Computed values

* La$_2$SnS$_5$ (space group Pbam, orthorhombic): r2SCAN highest hole effective mass in any crystal direction 1.90 m0, separation ΔE between the top valence band and the next lower band at the hole band edge 0.29 eV, minimum interband spacing to the next-higher band over near-edge electron states 0.83 eV, minimum splitting between the top two valence bands near the VBM 0.11 eV, heaviest directional mass among electrons and holes 1.90 m0
* Ag2GaSe2I (space group Cc): r²SCAN+rVV10 highest hole effective mass in any crystal direction 1.22 m0, separation ΔE between the top valence band and the next lower band at the hole band edge 0.29 eV, minimum interband spacing to the next-higher band over near-edge electron states 1.48 eV, minimum splitting between the top two valence bands near the VBM 0.18 eV
* Ca$_3$Sn$_4$Te$_7$ (space group R3, rhombohedral): r²SCAN+rVV10 highest hole effective mass in any crystal direction 0.34 m0, separation ΔE between the top valence band and the next lower band at the hole band edge 0.57 eV, minimum interband spacing to the next-higher band over near-edge electron states 0.05 eV, minimum splitting between the top two valence bands near the VBM 0.30 eV, complexity factor N$_v$*K* for electrons 9.7
* InOI (space group Pmmn): r2SCAN highest hole effective mass in any crystal direction 43.71 m0, separation ΔE between the top valence band and the next lower band at the hole band edge 0.17 eV, minimum interband spacing to the next-higher band over near-edge electron states 2.09 eV, minimum splitting between the top two valence bands near the VBM 0.00 eV, average in-plane hole effective mass (r2SCAN) 0.67 m0
* MgSbS2Br (space group C2/m): r2SCAN highest hole effective mass in any crystal direction 3.48 m0, separation ΔE between the top valence band and the next lower band at the hole band edge 0.17 eV, minimum interband spacing to the next-higher band over near-edge electron states 0.46 eV, minimum splitting between the top two valence bands near the VBM 0.05 eV, highest conduction- or valence-band effective mass m* in any direction with the r2SCAN functional 5.36 m0
* cristobalite-type boron arsenate: r2SCAN highest hole effective mass in any crystal direction 3.46 m0, separation ΔE between the top valence band and the next lower band at the hole band edge 0.30 eV, minimum same-k energy spacing from the lowest conduction band to the next near the conduction band minimum 2.98 eV, minimum splitting between the top two valence bands near the VBM 0.00 eV
* LiAgBr$_2$ (space group I$\bar{4}$2d, tetragonal): r²SCAN+rVV10 highest hole effective mass in any crystal direction 3.14 m0, separation ΔE between the top valence band and the next lower band at the hole band edge 0.12 eV, minimum interband spacing to the next-higher band over near-edge electron states 2.04 eV, minimum splitting between the top two valence bands near the VBM 0.06 eV, energy of the lowest opposite-spin conduction state above the conduction band minimum 0.00 eV, depth of the highest opposite-spin valence state below the valence band maximum 0.00 eV
* cadmium diphosphide (space group I4$_1$22, tetragonal): r²SCAN+rVV10 highest hole effective mass in any crystal direction 0.74 m0, separation ΔE between the top valence band and the next lower band at the hole band edge 0.98 eV, minimum interband spacing to the next-higher band over near-edge electron states 1.73 eV, minimum splitting between the top two valence bands near the VBM 0.65 eV, energy of the lowest opposite-spin conduction state above the conduction band minimum 0.00 eV, depth of the highest opposite-spin valence state below the valence band maximum 0.00 eV
* 2H-molybdenum ditelluride (space group P6$_3$/mmc, hexagonal): r²SCAN+rVV10 highest hole effective mass in any crystal direction 1.88 m0, separation ΔE between the top valence band and the next lower band at the hole band edge 0.50 eV, minimum interband spacing to the next-higher band over near-edge electron states 0.42 eV, minimum splitting between the top two valence bands near the VBM 0.04 eV, max(⟨m$_e$*⟩, ⟨m$_h$*⟩) 1.35 m0, contrast between electron and hole directions 1.7
* antimony telluroiodide (space group R3m, rhombohedral): r²SCAN+rVV10 highest hole effective mass in any crystal direction 0.74 m0, separation ΔE between the top valence band and the next lower band at the hole band edge 1.20 eV, minimum interband spacing to the next-higher band over near-edge electron states 0.41 eV, minimum splitting between the top two valence bands near the VBM 1.07 eV, heaviest directional mass among electrons and holes 0.74 m0, max(m*$_{DOS}$,e, m*$_{DOS}$,h) 1.43 m0
* potassium plumbate (space group Cmc2$_1$, orthorhombic): r2SCAN (remark: or more) highest hole effective mass in any crystal direction 50 m0
* CsSn$_2$I$_4$Cl (space group I4/mcm, tetragonal): r2SCAN highest hole effective mass in any crystal direction 5.72 m0, valence-band DOS effective mass 7.53 m0, separation ΔE between the top valence band and the next lower band at the hole band edge 0.31 eV, minimum splitting between the top two valence bands near the VBM 0.00 eV, heavier-to-lighter carrier mean effective mass ratio 2.63, max(⟨m$_e$*⟩, ⟨m$_h$*⟩) 1.95 m0
* MnSbTe$_2$Br (space group P3m1, trigonal): r²SCAN+rVV10 highest hole effective mass in any crystal direction 15.63 m0, separation ΔE between the top valence band and the next lower band at the hole band edge 0.38 eV, minimum interband spacing to the next-higher band over near-edge electron states 0.19 eV, minimum splitting between the top two valence bands near the VBM 0.21 eV
* NaYTe$_2$ (space group R$\bar{3}$m, rhombohedral): r2SCAN highest hole effective mass in any crystal direction 2.785 m0, separation ΔE between the top valence band and the next lower band at the hole band edge 0.00 eV, complexity factor N$_v$*K* for electrons 4.6
* KSbSe$_2$ (space group C2/c, monoclinic): r²SCAN+rVV10 highest hole effective mass in any crystal direction 2.06 m0, separation ΔE between the top valence band and the next lower band at the hole band edge 0.44 eV, minimum interband spacing to the next-higher band over near-edge electron states 0.00 eV, minimum splitting between the top two valence bands near the VBM 0.35 eV, heaviest directional mass among electrons and holes 2.83 m0
* K2PdPt2Se4 (space group Fmmm): r²SCAN+rVV10 highest hole effective mass in any crystal direction 1.45 m0, separation ΔE between the top valence band and the next lower band at the hole band edge 0.95 eV, minimum interband spacing to the next-higher band over near-edge electron states 0.68 eV, minimum splitting between the top two valence bands near the VBM 0.73 eV, max(⟨m$_e$*⟩, ⟨m$_h$*⟩) 0.67 m0